Simulation summary

* monoclinic Cl6RbRe (#15): r2SCAN+rVV10 cell volume per atom 25.4 Å³ per atom
* triclinic Br5CsRb3Tl (#1): HSE12s cell volume per atom 42.7 Å³ per atom